{"formula": "Hf₂Al₅Ga", "sg": "#21", "xc": "DFT-LDA", "remark": "doubtful: it includes the strain energy of another functional's geometry", "ΔH_mix relative to HfGa₃ (I4/mmm) and HfAl₃ (I4/mmm) [meV per atom]": 1.268}